Computed values

According to RPA+ on HSE06's orbitals, vacancy-assisted diffusion of substitutional hafnium on gallium sites in GaN (gallium nitride) (wurtzite, doubly negative) (remark: this method missed its lab check) has a migration barrier (within the (0 0 1) plane) of 2.58 eV.

At the r2SCAN meta-GGA level, Sb(i) diffusion in Al2O3 (aluminum oxide) (C2/m) (θ-phase, net charge +5) shows a migration barrier (along [0 1 0]) of 2.69 eV, a upper bound on the migration barrier (within the (1 0 0) plane) of 3.34 eV and a upper bound on the migration barrier (in all three dimensions) of 3.50 eV.

According to r2SCAN meta-GGA, As migration by the interstitial mechanism in SiC (4H, charge +3) (remark: this method missed its lab check) has a migration barrier (within the (0 0 1) plane) of 2.30 eV.

According to r²SCAN on a learned potential's paths, Mg(i) diffusion in intermetallic Mg3Al2 (P4132) (path: the easiest) has a migration barrier of 0.07 eV.

According to HSE06 hybrid DFT, K(i) diffusion in MoS2 (molybdenum sulfide) (P63/mmc) (bulk 2H, singly positive) (remark: r2SCAN's barrier changed by -0.35 eV from the smaller supercell to the larger, so it may not be converged in the cell's size) has a migration barrier (within the (0 0 1) plane) of 1.32 eV.

At the r2SCAN meta-GGA level, P(i) diffusion in GaSb (gallium antimonide) (F-43m) (zinc-blende, singly negative) (remark: The final single points moved r2SCAN's barrier by +0.25 eV, so it depends on the k-points, or on which electronic state a run finds) shows a migration barrier (in all three dimensions) of 0.79 eV.

At the r²SCAN on a learned potential's paths level, ruthenium vacancy diffusion in B2 ZrRu (path: the easiest) shows a migration barrier of 4.35 eV.

According to r2SCAN meta-GGA, Au migration by the interstitial mechanism in HfO2 (Pca21) (polar orthorhombic, charge -1) (remark: In r2SCAN a form with the displaced host atom further from the guest, or the host further rearranged, lies up to 0.1 eV below the lowest compact form) has a migration barrier (along [0 0 1]) of 1.36 eV, a upper bound on the migration barrier (within the (0 1 0) plane) of 1.48 eV and a upper bound on the migration barrier (in all three dimensions) of 2.66 eV.

According to HSE06 hybrid DFT, P(i) diffusion in BeO (beryllium oxide) (P63mc) (wurtzite, singly negative) has a migration barrier (in all three dimensions) of 1.05 eV.

According to r²SCAN+U on a learned potential's paths, strontium vacancy diffusion in Sr2CoSbO6 (C2/m) (ion charge: 2, path: the easiest) has a migration barrier of 2.91 eV.

According to r²SCAN on a learned potential's paths, Zn(i) diffusion in defect spinel Zn2Ti3O8 (ion charge: 2, path: the easiest) has a migration barrier of 2.09 eV.

According to r2SCAN meta-GGA, Al(i) diffusion in GeO2 (P42/mnm) (rutile, triply positive) has a migration barrier (along [0 0 1]) of 0.55 eV and a upper bound on the migration barrier (in all three dimensions) of 1.64 eV.

At the r2SCAN meta-GGA level, V migration by the interstitial mechanism in InGaAs2 (P-4m2) (ordered zinc-blende, charge +2, unpaired electrons: 3) shows a migration barrier (within the (0 0 1) plane) of 1.04 eV and a upper bound on the migration barrier (in all three dimensions) of 1.22 eV.

At the HSE06 hybrid DFT level, fluorine vacancy diffusion in CsF (cesium fluoride) (rock-salt, singly positive) shows a migration barrier (one hop, over the shortest distance, 4.25 Å) of 0.47 eV.

According to HSE06 hybrid DFT, Cl(i) diffusion in GaP (gallium phosphide) (zinc-blende, singly negative) (remark: not checked against measurements) has a migration barrier (in all three dimensions) of 0.69 eV.

According to r²SCAN on a learned potential's paths, rhodium vacancy diffusion in intermetallic NiRh4 (I4/m) (path: the easiest) has a migration barrier of 1.47 eV.

According to CCSD(T) embedded in RPA+, O migration by the interstitial mechanism in ZnS (zinc-blende, charge -2) (remark: this method missed its lab check) has a migration barrier (in all three dimensions) of 1.67 eV.

At the RPA+ on HSE06's orbitals level, Ga(i) diffusion in InP (indium phosphide) (zinc-blende, singly positive) shows a migration barrier (in all three dimensions) of 1.04 eV.

According to HSE06 hybrid DFT, Ge(i) diffusion in TiO2 (titanium oxide) (I41/amd) (anatase, net charge +4) has a migration barrier (in all three dimensions) of 1.40 eV.

According to HSE06 hybrid DFT, As(i) diffusion in SrTiO3 (strontium titanium oxide) (I4/mcm) (tetragonal, triply positive) (remark: At the highest saddle the closed shell isn't the lowest electronic state) has a migration barrier (in all three dimensions) of 2.00 eV.

According to RPA+ on r²SCAN's orbitals, He(i) diffusion in C (diamond-cubic, net charge 0) has a migration barrier (in all three dimensions) of 2.27 eV.

At the HSE06 hybrid DFT level, Pd(i) diffusion in ZrO2 (zirconium oxide) (P21/c) (monoclinic, net charge 0) shows a migration barrier (within the (1 0 0) plane) of 2.23 eV.

According to HSE06 on a learned potential's paths, copper vacancy diffusion in cubic Cu3N (ion charge: 1, path: the easiest) has a migration barrier of 0.69 eV.

According to r²SCAN+U on a learned potential's paths, Fe migration by the vacancy mechanism in FeNb2O6 (Pbcn) (charge: 2, path: the easiest) has a migration barrier of 1.35 eV.